Computed values

| formula | space group | functional | result |
|---|---|---|---|
| Ta4ReWCr2 | Pmm2 | HSE06 | volume of the unit cell (Z = 1) 124.4 Å³ |
| PtSbI | P-1 | r2SCAN+rVV10 | volume of the unit cell 691.7 Å³; number of atoms in the cell 24 |
| cubic perovskite CsHgF₃ | No. 221 | PET-OMAD-S (machine-learned potential) | volume of the unit cell 95.33 Å³; number of atoms in the cell 5 |
| B3C6PN2 | P1 | r2SCAN | volume of the unit cell (12 atoms) 79.95 Å³ |